Simulation summary

r2SCAN meta-GGA predicts that Rb3Sc8S12 [P-3m1, No. 164] has a total spin moment per formula unit of 0.00 μB.
r2SCAN meta-GGA gives CaPt5 [P6/mmm, No. 191] a total spin moment per formula unit of 0.00 μB.
r2SCAN-L gives PbPt4Te3 [Pm] a total spin moment per formula unit of 0.00 μB.
HSE06 hybrid DFT gives Ca2PtFeN [P4/mmm] (remark: another spin order may be lower) a total spin moment per formula unit of 3.07 μB.
r2SCAN+rVV10 gives Rb2BaO2 [P21/c, No. 14] a total spin moment per formula unit of 0.00 μB.
r2SCAN meta-GGA predicts that alpha-barium pyrophosphate has a total spin moment per formula unit of 0.00 μB.
GGA-PBEsol predicts that Ba2MnCo3Sb4 [C222, No. 21] (remark: another spin order may be lower) has a total spin moment per formula unit of 5.50 μB.
r2SCAN+U+rVV10 predicts that K2HfMo2O9 [P42/m] has a total spin moment per formula unit of 0.00 μB.
r2SCAN meta-GGA gives Sr2Mn2SnO8 [C2/m, No. 12] (remark: other calculations of this phase find no net moment) a total spin moment per formula unit of 6.00 μB.
r2SCAN meta-GGA predicts that RuCo3 [Pm-3m, No. 221] has a total spin moment per formula unit of 6.96 μB.
r2SCAN meta-GGA gives KP5 [Imm2, No. 44] a total spin moment per formula unit of 0.00 μB.
r2SCAN+U predicts that SrCrF5 [C2/c] has a total spin moment per formula unit of 0.00 μB.
HSE06 hybrid DFT predicts that CrAl8 [I4/mmm, No. 139] has a total spin moment per formula unit of 3.95 μB.
r2SCAN+U predicts that Ce7Ni2O16 [I41/amd, No. 141] has a total spin moment per formula unit of 0.00 μB.
r2SCAN meta-GGA gives MnRh3Al2 [P-3m1, No. 164] a total spin moment per formula unit of 4.57 μB.
GGA-PBE predicts that L21 MnNi2Si has a total spin moment per formula unit of 3.77 μB.
DFT-LDA gives VCu3 [Pm-3m, No. 221] (remark: another spin order may be lower) a total spin moment per formula unit of 2.81 μB.
r2SCAN meta-GGA gives Cr2GeO5 [P-1, No. 2] a total spin moment per formula unit of 0.00 μB.
r2SCAN meta-GGA gives LaRh2Si [Cmcm, No. 63] a total spin moment per formula unit of 0.00 μB.
r2SCAN+rVV10 gives vacancy-ordered double perovskite rubidium hexabromopalladate a total spin moment per formula unit of 0.00 μB.
r2SCAN meta-GGA gives Hf2Ta6N7 [Fm-3m, No. 225] a total spin moment per formula unit of 0.00 μB.
r2SCAN+U gives CaCrO2I [C2/m, No. 12] a total spin moment per formula unit of 0.00 μB.
SCAN predicts that CoFe [Pm-3m] has a total spin moment per formula unit of 4.81 μB.
HSEsol gives Bi10Ge4O23 [P1, No. 1] a total spin moment per formula unit of 0.00 μB.
r2SCAN+rVV10 gives Ca2Pd2In [C2/c, No. 15] a total spin moment per formula unit of 0.00 μB.
SCAN predicts that AgNaVF6 [F-43m] (remark: another spin order may be lower) has a total spin moment per formula unit of 1.00 μB.
r2SCAN+rVV10 predicts that YScHfSe5 [Fddd] has a total spin moment per formula unit of 0.00 μB.
r2SCAN meta-GGA predicts that L12 scandium trialuminide [Pm-3m, No. 221] has a total spin moment per formula unit of 0.00 μB.
r2SCAN+U predicts that UNpO4 [R-3m, No. 166] has a total spin moment per formula unit of 5.00 μB.
r2SCAN meta-GGA gives SrCa2In2N4 [P-3m1, No. 164] a total spin moment per formula unit of 0.00 μB.
r2SCAN meta-GGA predicts that YPd2Ge [Pnma, No. 62] has a total spin moment per formula unit of 0.00 μB.
vdW-DF-cx predicts that Sc2CrAg [P4/mmm] (remark: another spin order may be lower) has a total spin moment per formula unit of 2.04 μB.